crystal & space group & theory & vibrational entropy (50 K) [J/(mol K)] & vibrational entropy (100 K) [J/(mol K)] & vibrational entropy (200 K) [J/(mol K)] & vibrational entropy (298 K) [J/(mol K)] & vibrational entropy (600 K) [J/(mol K)] & vibrational entropy (1000 K) [J/(mol K)] & lab value \\
\hline
RuSrN$_3$ & #10 & r2SCAN meta-GGA & 10.0 & 33.5 & 78.0 & 113.0 & 186.0 & 245.5 & - \\
C6H4Cl2N2NiS & Pmma & r²SCAN+rVV10 & 21 & 66 & 149 & 218 & 386 & 544 & - \\
Ga$_4$In$_3$Sr$_{11}$ & #225 & r2SCAN meta-GGA & 169 & 403 & 691 & 866 & 1175 & 1404 & - \\
Ba6TeSe3S2 & C2/m & r²SCAN+rVV10 & 88 & 229 & 415 & 530 & 737 & 889 & - \\
Ca5MnP4 & Cm & r2SCAN meta-GGA & 25 & 92 & 217 & 305 & 472 & 598 & - \\
Lu2V2O7 & P1 & r²SCAN+U & 19 & 62 & 152 & 228 & 393 & 526 & - \\
beta-calcium nitride (Ca3N2) & - & r2SCAN meta-GGA & 5.5 & 25.5 & 74.0 & 114.0 & 194.0 & 256.0 & Ca3N2 (Ia-3): standard entropy 108 J/(mol K) (298 K) \\
Se$_2$F & #1 & r²SCAN+rVV10 & 20.4 & 45.9 & 84.3 & 110.7 & 160.8 & 198.3 & - \\
Er$_3$LaS$_6$ & #11 & r2SCAN meta-GGA & 35 & 107 & 233 & 322 & 489 & 615 & - \\
Zr$_2$SeS$_3$ & #12 & r²SCAN+rVV10 & 19.2 & 57.6 & 129.6 & 181.8 & 281.4 & 357.0 & - \\
BaDy$_{2}$PdO$_{5}$ & P4/mbm & r2SCAN meta-GGA & 19.8 & 68.4 & 159.3 & 229.5 & 370.8 & 481.5 & - \\
BiYTe$_3$ & #11 & r²SCAN+rVV10 & 48.5 & 110.0 & 188.5 & 237.0 & 323.0 & 386.5 & - \\